With r²SCAN, we obtain for Cd2CuInS4 (I-42m, #121) a lattice thermal conductivity along the most conductive direction at 300 K (BTE, r2SCAN) of 8.00 W/m·K and a r2SCAN gain in phonon thermal conductivity at 300 K with all elements monoisotopic of 1.4 %.

Calculations on AlBCu2S4 (I-4, #82) with r2SCAN+rVV10 yield a lattice thermal conductivity along the most conductive direction at 300 K (BTE, r2SCAN) of 8.37 W/m·K.

With r2SCAN+rVV10, we obtain for monoclinic CoSb2 (P21/c) (temperature: 300) (remark: without scattering by electrons; metallic, and in good metals electrons carry most of the heat; the lattice part leaves out scattering by electrons, so may be too high) a lattice thermal conductivity along the most conductive direction at 300 K (BTE, r2SCAN) of 17.86 W/m·K, a mean κ_lat at 300 K with no phonon–isotope scattering (r2SCAN phonon BTE) of 15.29 W/m·K, a lattice contribution to the thermal conductivity along a at 300 K (Boltzmann transport, r2SCAN functional) of 15.53 W/m·K, a lattice thermal cond. κ_latt ∥ b (T = 300 K, r2SCAN, Boltzmann eq.) of 16.49 W/m·K and a κph ∥ c (300 K, BTE, r2SCAN) of 16.43 W/m·K.

With r²SCAN, we obtain for NiO3Ra (P63/mmc, #194) (temperature: 300) a lattice thermal conductivity along the most conductive direction at 300 K (BTE, r2SCAN) of 58.79 W/m·K, a mean κ_lat at 300 K with no phonon–isotope scattering (r2SCAN phonon BTE) of 23.45 W/m·K, a four-phonon scattering fraction for heat-carrying modes at 300 K from the Boltzmann transport equation with r2SCAN of 11.9 %, a r2SCAN BTE mean free path Λ50 at 50% thermal conductivity accumulation at 300 K of 41.3 nm, a lattice contribution to the thermal conductivity along a at 300 K (Boltzmann transport, r2SCAN functional) of 3.37 W/m·K and a lattice thermal cond. κ_latt ∥ b (T = 300 K, r2SCAN, Boltzmann eq.) of 3.37 W/m·K.

With r2SCAN+rVV10, we obtain for GeIn2Te (I-42d, #122) a lattice thermal conductivity along the most conductive direction at 300 K (BTE, r2SCAN) of 5.63 W/m·K.

With r²SCAN, we obtain for Zn3Ti2O7 (Cmc21) a lattice thermal conductivity along the most conductive direction at 300 K (BTE, r2SCAN) of 3.05 W/m·K.

Calculations on Al2C3N6 (R-3c, #167) with r²SCAN yield a lattice thermal conductivity along the most conductive direction at 300 K (BTE, r2SCAN) of 18.84 W/m·K and a r2SCAN gain in phonon thermal conductivity at 300 K with all elements monoisotopic of 0.09 %.

Calculations on Th3P4-type trihafnium tetranitride with r²SCAN yield a lattice thermal conductivity along the most conductive direction at 300 K (BTE, r2SCAN) of 6.65 W/m·K.